Within HSE06+D3, orthorhombic EuZnGeS4 (space group Fddd) is found to have a total magnetic moment per formula unit of 3.5 μB.